DFT results

With EAM (force field), we obtain for the Pd-Al compound Pd$_2$Al in Pnma, #62 (remark: doubtful: it relaxed to a cell whose proportions differ from the given one's by over 8%) a cell volume V (Z = 4) of 184.0 Å³.
Calculations on the Ti-Ru compound Ti$_5$Ru in C2/m, #12 with r2SCAN yield a cell volume V (12 atoms) of 193.9 Å³ and a volume per atom of 16.16 Å³.
With HSE06+D3, we obtain for BiClF$_8$ in P-1, #2 a cell volume V (20 atoms) of 317.2 Å³.
With r2SCAN, we obtain for MnP-type platinum monogermanide a cell volume V of 131.3 Å³, a number of formula units Z of 4 and a volume per atom of 16.41 Å³.
Calculations on tantalum monophosphide in I4$_1$md, #109 with Hartree-Fock+SOC yield a cell volume V (Z = 4) of 131.1 Å³.
With r2SCAN, we obtain for sodium indium sulfide (Na$_3$InS$_3$) in C2/c, #15 a cell volume V of 1404 Å³ and a number of formula units Z of 8.
Calculations on vacancy-ordered double perovskite rubidium hexachloroplatinate(IV) with PET-OMat-S (machine-learned potential) yield a cell volume V of 1071 Å³ and a number of atoms in the cell of 36.
Calculations on SrZrN2 in R-3m with rev-vdW-DF2 yield a cell volume V (hexagonal axes) of 176.7 Å³ and a number of formula units Z of 3.
With SCAN, we obtain for monoclinic germanium monophosphide a cell volume V (Z = 12) of 539.8 Å³.
Calculations on hafnium tantalum telluride (HfTa$_2$Te$_6$) in C2/m, #12 with r²SCAN+rVV10 yield a cell volume V (18 atoms) of 508.5 Å³.
With r²SCAN+rVV10, we obtain for ThGeTe in I4/mmm, #139 a cell volume V (12 atoms) of 325.1 Å³ and a volume per atom of 27.09 Å³.
Calculations on LaNi4Pd in Cmmm with PBE yield a cell volume V (12 atoms) of 183.4 Å³.
Calculations on Al2PSb in P-4m2 with PBE+D3(BJ) yield a cell volume V of 97.19 Å³, a number of formula units Z of 1 and a volume per atom of 24.30 Å³.
With r²SCAN+D3(BJ), we obtain for tantalum platinum selenide (TaPtSe$_4$) in P2/m, #10 a cell volume V of 136.2 Å³ and a number of formula units Z of 1.
With r²SCAN+rVV10, we obtain for NaNCO in Cm, #8 a cell volume V (Z = 8) of 428.4 Å³ and a volume per atom of 13.39 Å³.
With HSE06, we obtain for Mg$_3$BeTeS$_3$ in Amm2, #38 a cell volume V (16 atoms) of 362.8 Å³.